Simulation summary

When CoPt4 in I4/mmm is calculated with EAM (force field), the cell volume (Z = 2) is 141.8 Å³.